DFT results

Q: What does r2SCAN+U give for Ag2Ni2RhO6 (C2/m)?
A: The partial DOS of Ag 4d states at E_F per eV and Ag atom is 0.14, the partial DOS of Ni 3d states at E_F per eV and Ni atom is 0.20, the partial DOS of Rh 4d states at E_F per eV and Rh atom is 0.92 and the partial DOS of O 2p states at E_F per eV and O atom is 0.25.

Q: What does HSE06 + spin-orbit coupling give for conduction electrons in CaSeF6 (#148)?
A: The maximum S²σ/τ at 300 K is 16 ×10¹⁰ W/(m K² s), the maximum S²σ/τ at 600 K is 21 ×10¹⁰ W/(m K² s) and the maximum S²σ/τ at 900 K is 19 ×10¹⁰ W/(m K² s).

Task: estimate the r2SCAN+U result for C-type iron(III) metaphosphate.
Answer: antiferromagnetic ordering temperature 8.3 K, MFA critical temperature T_c 14 K, asymptotic Curie temperature -16 K, width of the magnon spectrum 1.7 meV, highest magnon speed 0.98 km/s and lowest magnon propagation speed 0.33 km/s

Task: estimate the DFT (PBEsol) result for CdZn3S3Te (#156).
Answer: wavenumber of the lowest-lying optical phonon at the Brillouin zone centre (negative if imaginary) 24.45 cm⁻¹